According to r2SCAN+rVV10, anticotunnite dicesium sulfide has a root-mean-square displacement of Cs along one axis at 298 K of 0.178 angstrom and a root-mean-square displacement of S along one axis at 298 K of 0.170 angstrom.

According to r2SCAN, trigonal Ca<sub>3</sub>Pt<sub>2</sub>Zn<sub>2</sub>P<sub>4</sub> (space group P-3m1) has an unscreened Drude plasma energy of 3.98 eV, a minimum principal-axis bare plasma energy ħω_p,min of 0.27 eV, an energy of the lowest-lying plasmon of 2.22 eV, an above-plasmon transparency window width of 0.00 eV and an α<sub>s</sub> (opaque sample) of 58 %.

According to r2SCAN, cubic VFeIrGa (space group F-43m) has a Drude plasma frequency of 2.61 eV, a root mean square (RMS) electron velocity on the Fermi surface of 3.06 ×10⁵ m/s and a ρ<sub>0λ</sub> product of 24.0 ×10⁻¹⁶ Ω m².

According to r2SCAN, YbNi4As2 (space group P42/mnm) has a maximum ρλ over the transport axes of 15.4 ×10⁻¹⁶ Ω m².

At the Boltzmann equation in r2SCAN+rVV10 level, MgGa2SnAs4 (space group I-42m) shows a wave-like tunneling fraction of the lattice thermal conductivity at 300 K from the Boltzmann transport equation with r2SCAN of 0.53 %, a lattice thermal conductivity anisotropy ratio κ<sub>max</sub>/κ<sub>min</sub> at 300 K (BTE, r2SCAN) of 1.07, a κ<sub>lat</sub> along the lowest-conductivity axis (T = 300 K, BTE, r²SCAN) of 15.33 W/m-K, a ⟨Γ/ω⟩ (phonon BTE, r2SCAN, 300 K) of 0.66 % and a Tr(κ<sub>L</sub>)/3 at 300 K from DFT (r2SCAN) and the Boltzmann transport equation of 16.00 W/m-K.

At the r2SCAN level, tetragonal MnPt<sub>12</sub>In<sub>3</sub> (space group P4/mmm) shows a ΔE<sub>f</sub> of -0.45 eV per atom.

According to r2SCAN, hexagonal Pd<sub>6</sub>ZnSb<sub>2</sub> (space group P-62m) has a Fermi-level DOS projected onto Pd 4d orbitals (per eV per Pd atom) of 0.19, a Fermi-level DOS projected onto Zn 3d orbitals (per eV per Zn atom) of 0.005, a Fermi-level DOS projected onto Sb 5s orbitals (per eV per Sb atom) of 0.071 and a Fermi-level DOS projected onto Sb 5p orbitals (per eV per Sb atom) of 0.41.

According to DSH, orthorhombic Hf2NbIrO8 (space group Cmm2, No. 35) has a calculated E<sub>g</sub> (direct) of 2.799 eV.

At the r2SCAN level, Hf5S8 (space group C2/m) shows a Bader volume averaged over Hf sites of 12.8 Å3 and a Bader volume averaged over S sites of 25.9 Å3.

According to r2SCAN+rVV10, SnSiC2 (space group Pmm2) has an average volume per atom of 15.1 Å^3/atom.

At the rVV10 level, monoclinic C<sub>5</sub>H<sub>7</sub>N<sub>3</sub>O<sub>3</sub> (space group P2<sub>1</sub>/c) (at 4 GPa) shows a lowest zone-center optical phonon frequency (negative if imaginary) of 45.75 cm^-1.

At the HSE06+SOC level, AlP0.1875Sb0.8125/Hg0.0625Mg0.9375Se on InAs(110) shows a hole barrier from AlP<sub>0.1875</sub>Sb<sub>0.8125</sub> into Hg<sub>0.0625</sub>Mg<sub>0.9375</sub>Se of 1.865 eV, a calculated band gap E<sub>g</sub> of AlP<sub>0.1875</sub>Sb<sub>0.8125</sub> of 1.407 eV and a calculated band gap E<sub>g</sub> of Hg<sub>0.0625</sub>Mg<sub>0.9375</sub>Se of 2.733 eV.